Simulation summary

monoclinic Cd2 S3 Se3 Zn4 (space group Cm)
functional: DFT (PBEsol)
cell volume: 541.3 Å³
number of atoms in the cell: 24

TaNb2VN (space group P4/mmm)
functional: r2SCAN meta-GGA
volume of the unit cell: 73.30 Å³
number of atoms in the cell: 5
volume per atom: 14.66 Å³

cubic Cu5 Ti1 (space group F-43m)
functional: DFT (PBEsol)
cell volume (Z = 4): 296.1 Å³

orthorhombic Al4 As1 P3 (space group Amm2)
functional: r2SCAN meta-GGA
volume of the conventional unit cell: 337.8 Å³
number of formula units Z: 2